DFT results

According to DFT-r2SCAN, Ce2N2Te (I4/mmm, no. 139) has an E_hull of 0.0 meV/atom, a cohesive energy of 5.75 eV per atom, a volumetric mass density of 7.08 g/cm^3 and a spin-orbit-corrected formation energy per atom of -1.798 eV per atom.

At the r²SCAN+rVV10 level, ThNa4Se4 (C2/m, no. 12) shows an E_hull of 54 meV/atom, a cohesive energy of 3.95 eV per atom, a volumetric mass density of 3.99 g/cm^3 and a spin-orbit-corrected formation energy per atom of -1.536 eV per atom.

At the r²SCAN+rVV10 level, InNaRb2I4 (P2/m, no. 10) shows an E_hull of 38 meV/atom, a cohesive energy of 2.72 eV per atom, a volumetric mass density of 3.96 g/cm^3 and a spin-orbit-corrected formation energy per atom of -1.301 eV per atom.

According to DFT-r2SCAN, Na6H5F (C2/m, no. 12) has an E_hull of 4 meV/atom, a cohesive energy of 2.31 eV per atom and a volumetric mass density of 1.67 g/cm^3.

According to r²SCAN+rVV10, C14H18BrNO3 (P-1) has an E_hull of 197 meV/atom, a cohesive energy of 4.68 eV per atom and a volumetric mass density of 1.55 g/cm^3.

At the DFT-r2SCAN level, CuSrP2O7 (P21/c, no. 14) shows an E_hull of 0.0 meV/atom, a cohesive energy of 5.38 eV per atom and a volumetric mass density of 3.95 g/cm^3.

According to DFT-r2SCAN, Y4N2Te2Se (C2/m, no. 12) has an E_hull of 48 meV/atom, a cohesive energy of 5.55 eV per atom, a volumetric mass density of 5.45 g/cm^3 and a spin-orbit-corrected formation energy per atom of -1.867 eV per atom.

According to r²SCAN+rVV10, CdHgI4 (P-4m2, no. 115) has an E_hull of 17 meV/atom, a cohesive energy of 1.82 eV per atom, a volumetric mass density of 5.61 g/cm^3 and a spin-orbit-corrected formation energy per atom of -0.497 eV per atom.

According to DFT-r2SCAN, Ag2Na4SbP (Amm2, no. 38) has an E_hull of 11 meV/atom, a cohesive energy of 2.43 eV per atom, a volumetric mass density of 4.00 g/cm^3 and a spin-orbit-corrected formation energy per atom of -0.431 eV per atom.

At the r²SCAN+rVV10 level, C7H5N3O (P21/c, no. 14) shows an E_hull of 383 meV/atom, a cohesive energy of 5.12 eV per atom and a volumetric mass density of 1.52 g/cm^3.

According to r²SCAN+rVV10, C5H9GdN2O8 (C2221, no. 20) has an E_hull of 129 meV/atom, a cohesive energy of 4.93 eV per atom and a volumetric mass density of 2.43 g/cm^3.

According to r²SCAN+rVV10, Rb3Tb2DyTe6 (C2/m) (remark: 4f levels left out) has an E_hull of 0.0 meV/atom, a volumetric mass density of 5.65 g/cm^3 and a spin-orbit-corrected formation energy per atom of -1.641 eV per atom.